compound	space group	case	method	remark	result
MgHg2CdTe4	I-42m	Li on Hg's site	r2SCAN+rVV10 with HSE06 band edges	-	(0/−1) charge transition level above the VBM 0.03 eV; (0/−1) charge transition level below the CBM 1.08 eV
Ag2P3	C2/m	H interstitial defect (H_i)	r2SCAN with HSE06 band edges	-	(+1/0) charge transition level above the VBM 1.00 eV; (+1/0) charge transition level below the CBM 0.02 eV
Cu2HgSiSe2S2	Fmm2	Li on Hg's site	r2SCAN with HSE06 band edges	-	(0/−1) charge transition level above the VBM 0.04 eV; (0/−1) charge transition level below the CBM 1.28 eV
ordered AgIn0.5Ga0.5S2	I-4	Mg on the Ga site (MgGa)	r2SCAN with HSE06 band edges	-	(0/−1) charge transition level above the VBM 0.10 eV; (0/−1) charge transition level below the CBM 1.73 eV
wolframite-type scandium niobate	P2/c	Sc vacancy (VSc)	HSE06 hybrid DFT	further charges may be stable	(+2/+1) charge transition level above the VBM 1.56 eV; (+2/+1) charge transition level below the CBM 3.65 eV; (+1/−3) charge transition level above the VBM 1.69 eV; (+1/−3) charge transition level below the CBM 3.52 eV
Cd4TeSe3	P-43m	Ho on Cd's site	r2SCAN+rVV10 with HSE06 band edges	further charges may be stable; 4f levels left out	(+1/0) charge transition level above the VBM 1.39 eV; (+1/0) charge transition level below the CBM 0.01 eV
BeSnAsP	I212121	Sn-on-Be antisite (SnBe)	HSE06 hybrid DFT	further charges may be stable	(+2/0) charge transition level above the VBM 1.22 eV; (+2/0) charge transition level below the CBM 0.16 eV
MgO	Fm-3m	Al on Mg's site next to F on O's site	PBE0	-	(+2/0) charge transition level above the VBM 6.30 eV